DFT results

According to r²SCAN+rVV10 with HSE06 band edges, Zn on Te's site in Zn3BeTe4 (P-43m) (in the growth that favours it most) has a defect formation energy at the valence band maximum (q = -4) of 12.42 eV. At the r2SCAN meta-GGA level, the (100) surface plane of Ni₂Pt₃Zn (P4/mmm) (terminated by half a layer of Pt, with Ni₂Zn beneath) shows a shift of the outer Pt atoms toward the vacuum, relative to the slab midplane of -0.21 angstrom. According to r²SCAN+rVV10, the (011) surface plane of UH₁₂C₈O₆ (P1̄) (H-terminated, with C and 2 H beneath) has a surface energy γ of 1.01 J/m^2. According to r2SCAN meta-GGA, CsLiLa2O4 (Cmcm) has an E_above_hull of 0.0 meV/atom, a crystal binding energy relative to isolated atoms of 5.61 eV atom⁻¹ and a D_calc of 5.62 g/cm3. At the r²SCAN+rVV10 level, C25H30Cl2FeN6O8 (P1) shows a main component Vzz of the EFG tensor at Fe of 1.94 ×10²¹ V/m² and an EFG asymmetry (Fe) of 0.83. At the HSE06 + spin-orbit coupling level, negative charge carriers (e⁻) in Ag₂MgSnS₄ (P4̄2m) shows a maximum power factor per unit relaxation time (PF/τ) for Seebeck magnitudes ≥ 100 μV/K at room temperature of 2.2 ×10¹⁰ W/(m K² s) and a maximum power factor per unit relaxation time (PF/τ) for Seebeck magnitudes ≥ 100 μV/K at 600 K of 9.8 ×10¹⁰ W/(m K² s). At the r2SCAN meta-GGA level, Ca₂ZnTiO₅ (Ima2) shows a D_calc of 4.06 g/cm3, an energy relative to the most stable decomposition products of 39 meV/atom and a crystal binding energy relative to isolated atoms of 5.68 eV atom⁻¹. At the r2SCAN meta-GGA level, chalcopyrite-type ZnSiP₂ (remark: signs depend on the cell's orientation) shows a r41 (ionic) of 0.10 pm/V and a r63 (ionic) of 0.13 pm/V. According to r2SCAN meta-GGA, Mg3In2Sn (Cmmm) has a Sn 5p PDOS per atom integrated over occupied states of 3.4 and a tin 5p band centre (filled states only, Fermi level at zero) of -2.98 eV. At the r2SCAN meta-GGA level, Pd₇Pt₂Bi₂ (Imm2) shows an imaginary part of the interband dielectric function at 3 eV of 11 and an imaginary part of the interband dielectric function at 5 eV of 6.6. At the r2SCAN meta-GGA level, ordered Sn₀.₂₅Si₀.₇₅ (Imm2) (uniaxially strained by +1.6% along [001]) shows a V/N of 23.6 Å^3/atom. According to r²SCAN + spin-orbit coupling, BaLa₂FeS₅ (I4/mcm) has an anisotropy constant K of 0.0067 MJ/m³ and a magnetic anisotropy energy (MAE) of 0.0090 meV per magnetic atom. According to r²SCAN+rVV10, Fr₆H₅Br (C2/m) has an E_above_hull of 26 meV/atom, a D_calc of 5.44 g/cm3 and a ΔHf (incl. SOC) of -0.498 eV atom⁻¹. At the HSE06 hybrid DFT level, the (101) surface of Pb2(HF2)(PF6)F2 (P-1) (ending in Pb over F, from the bulk band edges) shows a CBM depth below vacuum of 1.13 eV. According to HSE06 + spin-orbit coupling, negative charge carriers (e⁻) in Ba₄InTaO₈ (Cmmm) has a maximum S²σ/τ at room temperature of 6.6 ×10¹⁰ W/(m K² s), a maximum S²σ/τ at 600 K of 20 ×10¹⁰ W/(m K² s) and a maximum S²σ/τ at 900 K of 31 ×10¹⁰ W/(m K² s). According to HSE06 + spin-orbit coupling, negative charge carriers (e⁻) in GeRuS (Pmn2₁) has a thermoelectric power at 600 K and a carrier density of 1e+18 cm⁻³ of -638 μV/K, a thermoelectric power at 600 K and a carrier density of 1e+19 cm⁻³ of -440 μV/K, a thermoelectric power at 600 K and a carrier density of 1e+20 cm⁻³ of -252 μV/K and a thermoelectric power at 600 K and a carrier density of 1e+21 cm⁻³ of -109 μV/K. According to r2SCAN meta-GGA, largely disordered Al3Ti on amorphous HfO2 with 4.5 O/nm² between them (remark: a learned potential made the glass) has a work function of the metal surface exposed by separating the interface of 4.379 eV. According to r2SCAN meta-GGA, Sr₂PdAu₃Al₄ (P4̄m2) has a bare intraband plasma frequency ħω_p of 4.76 eV, a smallest eigenvalue of the unscreened plasma frequency tensor of 3.59 eV, a lowest plasmon frequency of 10.13 eV, a −ε′/ε″ (633 nm) of 0.64, a solar absorptance αs (opaque) of 30 % and a light transmittance τv of a 10 nm layer of 29 %. According to r2SCAN meta-GGA, Ag3GaAl6 (P-3m1) has an absorption cross section per unit volume of a small sphere in water from 400 to 700 nm of 5.3 μm²/μm³ and an absorption cross section per unit volume of a small sphere in water from 700 to 1350 nm of 1.3 μm²/μm³. At the HSE06 hybrid DFT level, RhPt (P4/mmm) shows an electronic DOS in a window of about ±0.2 eV centered on the Fermi energy of 1.280 states/eV per atom. According to r²SCAN+U, MgFeIrO₆ (P3̄1c) has a Fe 3d PDOS per atom integrated over occupied states of 5.6, an iron 3d band centre (filled states only, Fermi level at zero) of -6.20 eV, an Ir 5d PDOS per atom integrated over occupied states of 5.9, an iridium 5d band centre (filled states only, Fermi level at zero) of -5.76 eV, an O 2p PDOS per atom integrated over occupied states of 4.9 and an oxygen 2p band centre (filled states only, Fermi level at zero) of -3.33 eV. According to r2SCAN meta-GGA, Ca₃LaMg₈ (R3m) has a shear modulus of 22.4 GPa, a tensile modulus of 54.9 GPa, a negative ratio of transverse to axial strain of 0.22, a D_calc of 2.22 g/cm3, an incompressibility K of 33.0 GPa and a universal anisotropy index A^U of 0.35. At the r²SCAN+rVV10 shifted to the HSE06 gap level, Na₂BaCeCl₈ (P2/m) shows a n(589 nm) for E ⊥ bc of 2.16, a refractive index n along [010] at λ = 589 nm of 2.28 and an index of refraction for c-polarized light (589 nm) of 2.34. At the SevenNet-0 (machine-learned potential) level, Rb5H4Cl (Immm) shows a lowest Γ-point phonon frequency excluding acoustic modes (imaginary reported as negative) of 31.58 cm^-1. At the r2SCAN meta-GGA level, moskvinite-(Y) (KNa₂YSi₆O₁₅) shows a phonon free energy at 50 K of 89 meV/atom, a phonon free energy at 100 K of 87 meV/atom, a phonon free energy at 200 K of 79 meV/atom, a phonon free energy at 298 K of 65 meV/atom, a phonon free energy at 600 K of -11 meV/atom and a phonon free energy at 1000 K of -164 meV/atom. At the r²SCAN+rVV10 shifted to the HSE06 gap level, Pb₂NpCl₈ (C2/m) shows a threshold energy for direct absorption of 1 per micrometer of 3.27 eV, a calculated onset–gap separation (E_onset − E_gap) of 0.12 eV, a threshold energy for direct absorption of 10 per micrometer of 4.55 eV, a direct absorption coefficient at 589 nm of 0.00 per μm and an ideal solar conversion efficiency of a 0.5 micron thick PV cell without phonon-assisted absorption of 1.4 %. According to r2SCAN meta-GGA, Cs₂AgClF₈ (Immm) has an effective hole mass parallel to b of 20 m₀ and a hole effective mass along a of 28 m₀. At the r2SCAN meta-GGA level, NaBiCd₂O₄ (I4̄m2) shows an absolute value of the nuclear quadrupole coupling constant of bismuth of 161 MHz and a max. NQR freq. (Bi) of 26.8 MHz. According to r²SCAN+rVV10, a film of SrZrO₃(110) (Pm3̄m) on ZrOS(110) (P2₁3) has an ideal work of separation of 1.97 J/m^2, a minimum atom–atom distance between film and substrate of 2.01 angstrom and an interface dipole of -1.04 eV. According to TASK, ZrCrAl₆ (P4/mmm) has an electronic DOS in a window of about ±0.2 eV centered on the Fermi energy of 0.286 states/eV per atom, a spin polarization P close to the Fermi level of -32.99 % and a maximum site-projected spin moment of 3.252 μB. According to r2SCAN meta-GGA, Co₃Cu₅ (P4/nmm) (remark: the magnetic order is undecided) has a net spin moment of 0.69 μB per atom. At the r2SCAN meta-GGA level, KLaCdO3 (P21/m) shows a mean Bader charge on potassium atoms of 0.79 e, a mean Bader charge on lanthanum atoms of 2.04 e, a mean Bader charge on cadmium atoms of 1.19 e and a mean Bader charge on oxygen atoms of -1.34 e.